{"formula": "Ba₄PtTi₃O₁₂", "sg": "P3m1", "xc": "DFT-r2SCAN", "conventional cell volume (Z = 3) [Å³]": 799.8, "volume per atom [Å³]": 13.33}
{"formula": "ScPdIn₂", "sg": "Cmcm", "xc": "DFT-PBEsol", "unit-cell volume (Z = 4) [Å³]": 321.2}